{"formula": "La2AlSb4", "sg": "P-4m2", "xc": "r2SCAN+rVV10", "Fermi-level DOS projected onto La 5d orbitals (per eV per La atom)": 0.35, "Fermi-level DOS projected onto La 4f orbitals (per eV per La atom)": 0.066, "Fermi-level DOS projected onto Al 3p orbitals (per eV per Al atom)": 0.15, "Fermi-level DOS projected onto Sb 5s orbitals (per eV per Sb atom)": 0.028, "Fermi-level DOS projected onto Sb 5p orbitals (per eV per Sb atom)": 0.14}
{"formula": "InPd2F8", "sg": "C2/m", "xc": "r2SCAN+rVV10", "Fermi-level DOS projected onto Pd 4d orbitals (per eV per Pd atom)": 0.42, "Fermi-level DOS projected onto In 5s orbitals (per eV per In atom)": 0.003, "Fermi-level DOS projected onto In 5p orbitals (per eV per In atom)": 0.001, "Fermi-level DOS projected onto F 2p orbitals (per eV per F atom)": 0.033}
{"formula": "Pd5La2Si", "sg": "I4mm", "xc": "r²SCAN", "Fermi-level DOS projected onto La 5d orbitals (per eV per La atom)": 0.075, "Fermi-level DOS projected onto La 4f orbitals (per eV per La atom)": 0.015, "Fermi-level DOS projected onto Pd 4d orbitals (per eV per Pd atom)": 0.062, "Fermi-level DOS projected onto Si 3p orbitals (per eV per Si atom)": 0.23}
{"formula": "CaPd3PtB", "sg": "P6/mmm", "xc": "r²SCAN", "Fermi-level DOS projected onto Ca 3d orbitals (per eV per Ca atom)": 0.15, "Fermi-level DOS projected onto Pd 4d orbitals (per eV per Pd atom)": 0.15, "Fermi-level DOS projected onto Pt 5d orbitals (per eV per Pt atom)": 0.43, "Fermi-level DOS projected onto B 2p orbitals (per eV per B atom)": 0.28}
{"formula": "Rh2Sc2O7", "sg": "Fd-3m", "xc": "r²SCAN", "Fermi-level DOS projected onto Sc 3d orbitals (per eV per Sc atom)": 0.057, "Fermi-level DOS projected onto Rh 4d orbitals (per eV per Rh atom)": 0.86, "Fermi-level DOS projected onto O 2p orbitals (per eV per O atom)": 0.13}
{"formula": "GeP", "sg": "R3m", "xc": "r2SCAN+rVV10", "Fermi-level DOS projected onto Ge 4s orbitals (per eV per Ge atom)": 0.004, "Fermi-level DOS projected onto Ge 4p orbitals (per eV per Ge atom)": 0.003, "Fermi-level DOS projected onto P 3p orbitals (per eV per P atom)": 0.014}
{"formula": "NbS2", "sg": "R-3m", "xc": "r2SCAN+rVV10", "Fermi-level DOS projected onto Nb 4d orbitals (per eV per Nb atom)": 1.37, "Fermi-level DOS projected onto S 3p orbitals (per eV per S atom)": 0.24}
{"formula": "Al8Ga", "sg": "I4/mmm", "xc": "r²SCAN", "Fermi-level DOS projected onto Ga 4s orbitals (per eV per Ga atom)": 0.13, "Fermi-level DOS projected onto Ga 4p orbitals (per eV per Ga atom)": 0.26, "Fermi-level DOS projected onto Al 3p orbitals (per eV per Al atom)": 0.24}